Calculated properties

1. GeSi (Imm2, no. 44): r²SCAN+rVV10 cell volume 255.5 Å³, number of formula units Z 6, volume per atom 21.29 Å³
2. AgCo4Nb (F-43m, no. 216): DFT-r2SCAN (remark: doubtful) cell volume 308.6 Å³, number of atoms in the cell 24
3. Au3K3Sb2 (R-3m, no. 166): DFT-PBEsol cell volume (hexagonal axes) 707.1 Å³, number of atoms in the cell 24
4. Fe12Pr2Si7 (P-6, no. 174): DFT-PBE cell volume (21 atoms) 281.2 Å³
5. cubic BaTiO3 (Pm-3m): PET-MAD-S 1.6 (machine-learned potential) cell volume (Z = 1) 63.71 Å³
6. CuMgSe2 (Cm, no. 8): DFT-r2SCAN cell volume 371.0 Å³, number of atoms in the cell 16, volume per atom 23.19 Å³
7. Zr2S3 (C2/m): DFT-PBEsol cell volume 392.8 Å³, number of formula units Z 4
8. LaSn2 (Cmmm, no. 65): DFT-r2SCAN cell volume 356.4 Å³, number of atoms in the cell 12